B6C12N7 (R-3c) / DFT-HSE06 / calculated min. direct gap 0.95 eV
rhombohedral Ti$_2$O$_3$ (01-12) covered by fcc Al (111), fit 2 / r²SCAN+rVV10 / W$_{sep}$ 1.46 J m⁻² / shortest interfacial contact distance 1.90 angstrom / work function of Al minus that of Ti$_2$O$_3$ 1.17 eV
CuAuS$_4$ (No. 13) / DFT-r2SCAN / maximum polar LO phonon wavenumber 464 cm-1
ZrNbGe2Sb2 (P4mm) / DFT-r2SCAN / mean atoms-in-molecules (AIM) basin volume for Zr 14.7 Å³ / mean atoms-in-molecules (AIM) basin volume for Nb 15.5 Å³ / mean atoms-in-molecules (AIM) basin volume for Ge 19.3 Å³ / mean atoms-in-molecules (AIM) basin volume for Sb 26.1 Å³
C$_{13}$H$_{13}$NO$_3$S (No. 2) / r²SCAN+rVV10 / energy above the convex hull 222 meV atom⁻¹ / cohesive energy 4.93 eV per atom / crystal density 1.50 g/cm^3
Ba$_2$Pt$_6$GaSb (No. 12) / DFT-r2SCAN / elastic modulus c$_{44}$ 46.0 GPa / elastic modulus c$_{55}$ 28.4 GPa / elastic modulus c$_{66}$ 34.7 GPa / elastic modulus c$_{15}$ -4.6 GPa / elastic modulus c$_{25}$ -13.7 GPa / elastic modulus c$_{35}$ -3.4 GPa
Cu4Zn5Ga (C2/m) / DFT-r2SCAN / mean atoms-in-molecules (AIM) basin volume for Cu 12.8 Å³ / mean atoms-in-molecules (AIM) basin volume for Zn 14.2 Å³ / mean atoms-in-molecules (AIM) basin volume for Ga 14.8 Å³
Sc$_2$Se$_3$ (No. 62), ε$_{biax}$ = +4.5% in the (001) plane / SevenNet-0 (machine-learned potential) / lowest Γ-point phonon frequency excluding acoustic modes (imaginary reported as negative) 44.51 cm-1